Computed values

- YGa4N5 (Cmc21): r2SCAN meta-GGA unit cell volume 1922 Å³, number of atoms in the cell 160
- cubic strontium chloride: PET-OMAD-S (machine-learned potential) unit cell volume (Z = 4) 329.6 Å³
- B2 AlPd (Pm-3m): PET-OMat-S (machine-learned potential) unit cell volume 29.11 Å³, number of formula units Z 1
- TiSi4C5 (I-4, no. 82): vdW-DF3-opt1 volume of the conventional unit cell 219.2 Å³, number of atoms in the cell 20, volume per atom 10.96 Å³
- cubic strontium titanate: DFT (PBEsol) cell volume V 59.68 Å³, number of atoms in the cell 5
- SrCu3Si2 (C2/m, no. 12): r2SCAN meta-GGA unit cell volume (Z = 4) 400.3 Å³, volume per atom 16.68 Å³
- CaAg2SiS4 (I222, no. 23): DFT-LDA cell volume 316.8 Å³, number of atoms in the cell 16, volume per atom 19.80 Å³
- Mn6Zn7 (R-3m, no. 166): HSE06 hybrid DFT (remark: not the ground state) unit-cell volume (hexagonal axes) 619.1 Å³, number of atoms in the cell 39
- SrPb2As2 (P-3m1): PBE0 conventional cell volume (5 atoms) 155.3 Å³
- ordered GaP0.375Sb0.625 (P3m1, no. 156): BEEF-vdW unit cell volume (16 atoms) 429.8 Å³, volume per atom 26.86 Å³
- La6Sb2AsBr6 (P-31m, no. 162): rev-vdW-DF2 volume of the conventional unit cell 507.2 Å³, number of formula units Z 1
- MgGePAs (I212121, no. 24): r2SCAN meta-GGA volume of the conventional unit cell (Z = 4) 372.9 Å³, volume per atom 23.30 Å³
- CaGeO3 (calcium metagermanate) (Cmcm, no. 63): HSE06 hybrid DFT unit cell volume (Z = 4) 289.0 Å³, volume per atom 14.45 Å³
- Cs2Te (cesium telluride) (P63/mmc, no. 194): DFT (PBE) unit-cell volume (6 atoms) 303.0 Å³
- NbRuO4 (P21/c, no. 14): MACE-MPA-0 (machine-learned potential) unit cell volume (Z = 2) 127.8 Å³
- CuBe2BS4 (Pmn21): r2SCAN meta-GGA volume of the conventional unit cell 229.0 Å³, number of formula units Z 2